Gd2W2O9 (space group P21/c) / r2SCAN / unsigned on-site spin magnetic moment (Gd, w/ SOC) 6.84 μ_B